DFT results

compound & space group & case & theory & result \\
\hline
ferroelectric lithium metatantalate & R3c, no. 161 & Hf$_{Li}$ defect & DD-RSH-CAM & (+3/+2) level relative to the valence band maximum 5.81 eV; (+3/+2) level's depth below the conduction band minimum 0.87 eV \\
BaSiF6 & R-3m & F vacancy & HSE06 & (+1/0) level relative to the valence band maximum 6.80 eV; (+1/0) level's depth below the conduction band minimum 3.36 eV; (0/-1) level relative to the valence band maximum 7.46 eV; (0/-1) level's depth below the conduction band minimum 2.70 eV \\